Computed values

Crystal & Symmetry & Method & Result & lab value \\
\hline
C15 LuRh2 & Fd-3m & r2SCAN & density 12.41 g/cm³; energy above competing phases -55 meV/atom; cohesive energy 5.86 eV/atom; states at Fermi level 0.51 per eV per atom & - \\
FeMnBa$_{2}$O$_{6}$ & Cc & r2SCAN+U & density 6.14 g/cm³; energy above competing phases 30 meV/atom & - \\
Co$_{5}$Hf & P6/mmm & r2SCAN & density 10.26 g/cm³; energy above competing phases 90 meV/atom; cohesive energy 5.08 eV/atom; states at Fermi level 1.05 per eV per atom & - \\
La$_{2}$SrSe$_{4}$ & I$\bar{4}$2d & r2SCAN+rVV10 & density 5.97 g/cm³; energy above competing phases -17 meV/atom; cohesive energy 5.41 eV/atom & - \\
Ru$_{2}$BaO$_{5}$F$_{2}$ & C2 & r2SCAN & density 5.56 g/cm³; energy above competing phases 87 meV/atom; cohesive energy 4.95 eV/atom & - \\
GaTlTe$_{2}$ & I4/mcm & r2SCAN & density 6.92 g/cm³; energy above competing phases -70 meV/atom; cohesive energy 2.82 eV/atom & - \\
Cs3TaS4 & Cmc21 & r2SCAN & density 3.92 g/cm³; energy above competing phases 39 meV/atom; cohesive energy 4.24 eV/atom & - \\
MgV2B6 & P6/mmm & PBE & density 4.28 g/cm³; energy above competing phases 40 meV/atom; cohesive energy 6.05 eV/atom; states at Fermi level 0.27 per eV per atom & - \\
double perovskite YNaCs$_{2}$Br$_{6}$ & - & r2SCAN & density 3.914 g/cm³; mean distance to the nearest neighbour 3.036 Å; lattice constant a 11.33 Å; mean distance from the Br site to its 2 nearest neighbours 2.833 Å & a = 11.301 Å (elpasolite (cubic K2NaAlF6 type), powder X-ray diffraction); YNaCs2Br6 (Fm-3m): density 3.9 g/cm³ (Ce-doped) \\
BeLiBO$_{3}$ & P$\bar{6}$ & r2SCAN & density 2.60 g/cm³; energy above competing phases 50 meV/atom; cohesive energy 6.00 eV/atom & - \\
Mn$_{2}$ZnO$_{4}$ & I4$_{1}$/a & r2SCAN+U & density 5.30 g/cm³; energy above competing phases 19 meV/atom & Mn2ZnO4 (hetaerolite, tetragonal, I41/amd): density 5.18 g/cm³ (specific gravity of mineral) \\
WBa$_{2}$O$_{5}$ & Pnma & r2SCAN & density 7.28 g/cm³; energy above competing phases -23 meV/atom; cohesive energy 6.23 eV/atom & - \\
NbAcRa$_{2}$O$_{6}$ & C2/m & r2SCAN & density 8.30 g/cm³; energy above competing phases -1 meV/atom; cohesive energy 6.18 eV/atom & - \\
NbO$_{2}$I & Pnma & r2SCAN+D4 & density 5.34 g/cm³; energy above competing phases -18 meV/atom & - \\
OsSc & Pm$\bar{3}$m & r2SCAN & density 11.87 g/cm³; cohesive energy 6.42 eV/atom; states at Fermi level 1.13 per eV per atom & - \\
MnFeO2 & Fdd2 & r2SCAN+U & density 4.65 g/cm³ & - \\
Ag2TaNbO6 & C2 & PBE & density 5.818 g/cm³; mean distance to the nearest neighbour 2.003 Å; lattice constant a 5.539 Å; lattice constant b 9.393 Å; lattice constant c 6.718 Å; β of the conventional cell 107.0 ° & - \\
BaGaGe & P-6m2 & r2SCAN & density 5.59 g/cm³; energy above competing phases 9 meV/atom; cohesive energy 3.56 eV/atom; states at Fermi level 0.42 per eV per atom & - \\
TlZr$_{4}$C$_{3}$ & R$\bar{3}$m & r2SCAN & density 7.96 g/cm³; energy above competing phases 8 meV/atom; cohesive energy 6.85 eV/atom; states at Fermi level 0.22 per eV per atom & - \\
Zr$_{3}$LiN$_{4}$ & R$\bar{3}$m & r2SCAN & density 5.61 g/cm³; cohesive energy 6.40 eV/atom; states at Fermi level 0.17 per eV per atom & - \\
Ca2MgP2 & P21/c & r2SCAN & density 2.36 g/cm³; energy above competing phases 45 meV/atom; cohesive energy 3.73 eV/atom & - \\
Ni$_{2}$O$_{7}$Cl & P$\bar{3}$ & r2SCAN & density 3.21 g/cm³; energy above competing phases 109 meV/atom; cohesive energy 3.52 eV/atom & - \\
CuNpF6 & I4/m & r2SCAN & density 4.90 g/cm³; cohesive energy 4.82 eV/atom & - \\
MgLi$_{2}$GeS$_{4}$ & I$\bar{4}$ & r2SCAN & density 2.37 g/cm³; energy above competing phases 2 meV/atom; cohesive energy 3.77 eV/atom & - \\
AuNaK & Fmmm & r2SCAN & density 4.77 g/cm³; energy above competing phases 50 meV/atom; cohesive energy 2.00 eV/atom; states at Fermi level 0.30 per eV per atom & - \\
BiBO3 & P6322 & r2SCAN+rVV10 & density 6.84 g/cm³; cohesive energy 5.44 eV/atom & - \\
SrLiPo$_{3}$ & Cmcm & PBEsol & density 7.53 g/cm³; states at Fermi level 0.15 per eV per atom & - \\
GaIrCe & P$\bar{6}$2m & r2SCAN & density 11.42 g/cm³; cohesive energy 5.54 eV/atom; states at Fermi level 1.05 per eV per atom & - \\
Tm$_{2}$Pb$_{2}$Te$_{3}$S$_{2}$ & R$\bar{3}$m & r2SCAN & density 7.49 g/cm³; energy above competing phases 40 meV/atom & - \\
Al$_{3}$NaP$_{2}$Se$_{2}$ & P$\bar{4}$m2 & r2SCAN+rVV10 & density 2.89 g/cm³; energy above competing phases 34 meV/atom; cohesive energy 4.04 eV/atom & - \\
RbTaBr6 & R-3 & r2SCAN+rVV10 & density 4.89 g/cm³; cohesive energy 3.58 eV/atom & - \\
TaPb$_{3}$S$_{2}$ & P$\bar{6}$m2 & r2SCAN+rVV10 & density 9.83 g/cm³; energy above competing phases 41 meV/atom; cohesive energy 4.61 eV/atom; states at Fermi level 0.44 per eV per atom & - \\